r2SCAN+U gives monoclinic AgTiS2O8 in C2/m, monoclinic a bulk modulus B of 44 GPa.